When orthorhombic Bi1 Cu1 Pd1 S3 (P2₁2₁2₁, no. 19) is calculated with r²SCAN, the unit-cell volume (24 atoms) is 489.6 Å³.
We ran HSE on monoclinic Na2 Rb1 Sc3 Se6 (Cm, no. 8) and found that its conventional cell volume (24 atoms) is 603.6 Å³ and its volume per atom is 25.15 Å³.